{"compound": "SnTc2F8", "space_group": "C2/m", "method": "r2SCAN+rVV10", "V/N [Å³/atom]": 14.3}
{"compound": "PbKHF6", "space_group": "P1, triclinic", "method": "r2SCAN", "V/N [Å³/atom]": 15.2}
{"compound": "CuFeZr2", "space_group": "P4/mmm, tetragonal", "method": "r2SCAN", "V/N [Å³/atom]": 17.0}
{"compound": "NiY7Se5", "space_group": "Cmcm, orthorhombic", "method": "r2SCAN", "V/N [Å³/atom]": 24.6}